Computed values

At the r²SCAN+U level, H1 Mn1 O10 P3 Rb1 in No. 15 shows a mean Bader charge on rubidium atoms of 0.92 e, a mean Bader charge on manganese atoms of 1.99 e, a mean Bader charge on hydrogen atoms of 0.68 e, a mean Bader charge on phosphorus atoms of 3.88 e and a mean Bader charge on oxygen atoms of -1.52 e.
At the r²SCAN+rVV10 level, Cs3 Na1 Se8 U3 in No. 166 shows a mean Bader charge on cesium atoms of 0.80 e, a mean Bader charge on sodium atoms of 0.85 e, a mean Bader charge on uranium atoms of 1.98 e and a mean Bader charge on selenium atoms of -1.15 e.
According to r²SCAN+rVV10, C32H37BrO5 in P1 has a mean Bader charge on carbon atoms of 0.14 e, a mean Bader charge on hydrogen atoms of 0.03 e, a mean Bader charge on oxygen atoms of -1.15 e and a mean Bader charge on bromine atoms of -0.08 e.
According to r²SCAN, In3 Ru1 Sc2 in No. 194 has a mean Bader charge on scandium atoms of 1.42 e, a mean Bader charge on ruthenium atoms of -1.36 e and a mean Bader charge on indium atoms of -0.50 e.
According to r²SCAN, Al4 Ho1 Ni1 in No. 63 has a mean Bader charge on holmium atoms of 1.39 e, a mean Bader charge on nickel atoms of -3.73 e and a mean Bader charge on aluminum atoms of 0.58 e.
According to r²SCAN, ordered Hf₀.₅Ti₁.₅Cu in No. 99 has a mean Bader charge on hafnium atoms of 0.25 e and a mean Bader charge on copper atoms of -1.22 e.
At the r²SCAN level, As3 Ca2 Ni4 Pd1 in No. 115 shows a mean Bader charge on calcium atoms of 1.41 e, a mean Bader charge on nickel atoms of -0.10 e, a mean Bader charge on palladium atoms of -0.48 e and a mean Bader charge on arsenic atoms of -0.64 e.
At the r²SCAN level, Cu3 Ga1 Hf2 in No. 69 shows a mean Bader charge on hafnium atoms of 1.49 e, a mean Bader charge on copper atoms of -0.76 e and a mean Bader charge on gallium atoms of -0.71 e.
At the r²SCAN level, Ir2 Mg1 Si1 in No. 225 shows a mean Bader charge on magnesium atoms of 1.63 e, a mean Bader charge on iridium atoms of -1.33 e and a mean Bader charge on silicon atoms of 1.03 e.
According to r²SCAN, O3 Pt1 Ra1 in No. 186 has a mean Bader charge on radium atoms of 1.68 e, a mean Bader charge on platinum atoms of 1.44 e and a mean Bader charge on oxygen atoms of -1.04 e.
At the r²SCAN level, Hf6IrIn2 in P-62m shows a mean Bader charge on hafnium atoms of 0.99 e, a mean Bader charge on iridium atoms of -2.87 e and a mean Bader charge on indium atoms of -1.53 e.
At the r²SCAN level, Co2 Pt1 Zr5 in No. 140 shows a mean Bader charge on zirconium atoms of 1.24 e, a mean Bader charge on cobalt atoms of -1.79 e and a mean Bader charge on platinum atoms of -2.62 e.